r2SCAN meta-GGA run on Ti3V3C4 (P3m1) (remark: another spin order may be lower) finished: total spin moment = 2.33 μB per formula unit
r2SCAN meta-GGA run on BiCdZnO2(PO4) (Pnma) finished: total magnetic moment = 0.00 μB/formula unit
PBEsol+SOC run on RuFeO3 (Amm2) (remark: not the ground state) finished: net magnetic moment = 3.28 μB/formula unit
DFT (PBEsol) run on CoInCu4 (Pm) (remark: another spin order may be lower) finished: total magnetic moment per formula unit = 1.25 μB